Q: What does hybrid DFT (HSE06) give for Ti3GeO8 in P2/m?
A: The unit-cell volume is 120.6 Å³, the number of atoms in the cell is 12 and the volume per atom is 10.05 Å³.